Calculated properties

ML PtS2 contacted by NiAl (110) by r2SCAN+rVV10 (remark: the sheet didn't stay whole) → unrelaxed work of separation 1.44 J/m², spacing 2.16 Å, work function of the contact 4.91 eV, change of vacuum level on adding the sheet 0.405 eV
monolayer WSe2 on WSi2(110) by r2SCAN+rVV10 → unrelaxed work of separation 0.652 J/m², spacing 2.915 Å, work function of the contact 4.316 eV, change of vacuum level on adding the sheet -0.194 eV
ML WSi2N4 contacted by NiAl (110) by r2SCAN+rVV10 → unrelaxed work of separation 0.327 J/m², spacing 3.608 Å, work function of the contact 4.901 eV, change of vacuum level on adding the sheet -0.399 eV
ML MoTe2 contacted by Cu (111) by r2SCAN+rVV10 → unrelaxed work of separation 1.06 J/m², spacing 2.53 Å, work function of the contact 4.77 eV, change of vacuum level on adding the sheet -0.542 eV
ML antimonene contacted by TaS2 by r2SCAN+rVV10 → unrelaxed work of separation 0.313 J/m², spacing 3.257 Å, work function of the contact 6.107 eV, change of vacuum level on adding the sheet -1.005 eV
monolayer SnSe on Hf(10-10) by r2SCAN+rVV10 (remark: the sheet didn't stay whole) → unrelaxed work of separation 4.133 J/m², work function of the contact 3.920 eV, change of vacuum level on adding the sheet 1.092 eV
ML GaTe contacted by Tl (10-10) by r2SCAN+rVV10 → unrelaxed work of separation 0.348 J/m², spacing 3.028 Å, work function of the contact 3.675 eV, change of vacuum level on adding the sheet 0.258 eV
ML WSSe (Se side down) contacted by ZrN (100) by r2SCAN+rVV10 → unrelaxed work of separation 0.875 J/m², spacing 3.047 Å, work function of the contact 2.158 eV, change of vacuum level on adding the sheet 2.156 eV
ML PtSe2 contacted by Pd (111) by r2SCAN+rVV10 → unrelaxed work of separation 1.737 J/m², spacing 2.191 Å, work function of the contact 5.298 eV, change of vacuum level on adding the sheet -0.174 eV
ML Bi2Se3 contacted by Ag (111) by r2SCAN+rVV10 → unrelaxed work of separation 0.761 J/m², spacing 2.56 Å, work function of the contact 4.59 eV
ML GaS contacted by ZrTe2 by r2SCAN+rVV10 → unrelaxed work of separation 0.218 J/m², spacing 3.583 Å, work function of the contact 5.030 eV, change of vacuum level on adding the sheet -0.087 eV
ML MoSe2 contacted by Ag (100) by r2SCAN+rVV10 → unrelaxed work of separation 0.789 J/m², spacing 2.71 Å, work function of the contact 4.361 eV
ML SnSe contacted by Sb (0001) by r2SCAN+rVV10 → unrelaxed work of separation 0.364 J/m², spacing 3.193 Å, work function of the contact 4.161 eV, change of vacuum level on adding the sheet -0.011 eV
ML arsenene contacted by Ru (0001) by r2SCAN+rVV10 → unrelaxed work of separation 2.046 J/m², spacing 2.282 Å, work function of the contact 5.152 eV, change of vacuum level on adding the sheet -0.559 eV
ML HfS2 contacted by Td-MoTe2 by r2SCAN+rVV10 → unrelaxed work of separation 0.254 J/m², spacing 3.318 Å, work function of the contact 4.753 eV, change of vacuum level on adding the sheet 0.392 eV
ML PtSe2 contacted by NiTe2 by r2SCAN+rVV10 → unrelaxed work of separation 0.317 J/m², spacing 3.26 Å, work function of the contact 4.67 eV, change of vacuum level on adding the sheet 0.154 eV
ML PbI2 contacted by In (001) by r2SCAN+rVV10 → unrelaxed work of separation 0.238 J/m², spacing 3.56 Å, work function of the contact 4.00 eV, change of vacuum level on adding the sheet -0.0880 eV
monolayer α-In2Se3 (tetrahedral In down) on Cu(111) by r2SCAN+rVV10 → unrelaxed work of separation 0.646 J/m², spacing 2.47 Å, work function of the contact 5.06 eV, change of vacuum level on adding the sheet 0.571 eV
ML BiOI contacted by Ta (100) by r2SCAN+rVV10 (remark: the sheet didn't stay whole) → unrelaxed work of separation 1.635 J/m², spacing 2.568 Å, work function of the contact 3.862 eV, change of vacuum level on adding the sheet 0.737 eV
ML PbI2 contacted by Pd (100) by r2SCAN+rVV10 (remark: the sheet didn't stay whole) → unrelaxed work of separation 1.53 J/m², spacing 2.27 Å, work function of the contact 5.18 eV, change of vacuum level on adding the sheet -0.302 eV
ML InSe contacted by Cu (111) by r2SCAN+rVV10 → unrelaxed work of separation 0.865 J/m², spacing 2.303 Å, work function of the contact 4.707 eV, change of vacuum level on adding the sheet -0.307 eV
monolayer PdS2 on CoSi2(111) by r2SCAN+rVV10 (remark: the sheet didn't stay whole) → unrelaxed work of separation 1.122 J/m², spacing 2.30 Å, work function of the contact 5.247 eV, change of vacuum level on adding the sheet -0.412 eV
ML HfSe2 contacted by Au (100) by r2SCAN+rVV10 → unrelaxed work of separation 0.651 J/m², spacing 2.697 Å, work function of the contact 5.161 eV, change of vacuum level on adding the sheet -0.221 eV
monolayer BiOBr on W(110) by r2SCAN+rVV10 → unrelaxed work of separation 0.601 J/m², spacing 2.682 Å, work function of the contact 4.906 eV, change of vacuum level on adding the sheet -0.608 eV